Computed values

Calculations on RbLaSn2S6 [P4/mmm] with SevenNet-l3i5 (machine-learned potential) yield a volume of the unit cell (10 atoms) of 255.3 Å³.
Calculations on Pb4O2(SO4)(OH)2 [P-1] with r2SCAN+rVV10 yield a cell volume (Z = 2) of 455.1 Å³.
With r2SCAN+rVV10, we obtain for ordered BaTe0.8Se0.2 [Immm] a volume of the unit cell of 834.8 Å³ and a number of atoms in the cell of 20.
With r2SCAN+rVV10, we obtain for Rb2CuAuBr6 [I4/mmm] a unit cell volume of 603.4 Å³, a number of formula units Z of 2 and a volume per atom of 30.17 Å³.
Calculations on TiPt4Cu [F-43m] with EAM (force field) yield a unit cell volume of 372.2 Å³, a number of formula units Z of 4 and a volume per atom of 15.51 Å³.
Calculations on TiTaO4 [Pc] with r2SCAN+U yield a unit cell volume of 135.5 Å³ and a number of formula units Z of 2.
With DFT-PBEsol, we obtain for LiPbPO4 [Cc] a cell volume of 373.8 Å³ and a number of atoms in the cell of 28.
With DFT-PBE, we obtain for Pb2ZrNbO6 [P4/mmm] a unit-cell volume (10 atoms) of 143.3 Å³.
With r2SCAN+rVV10, we obtain for KAg2PS4 [I-42m] a unit cell volume of 353.4 Å³ and a number of atoms in the cell of 16.
With DFT-r2SCAN, we obtain for CsRbNiO2 [Cmcm] a unit cell volume (Z = 4) of 490.3 Å³.
Calculations on Rb2Mn4O9 [P4_2/m] with PBE+U yield a unit cell volume (Z = 2) of 495.0 Å³ and a volume per atom of 16.50 Å³.
Calculations on HgReCl6 [R-3] with r2SCAN+rVV10 yield a unit cell volume (hexagonal axes, 24 atoms) of 560.6 Å³.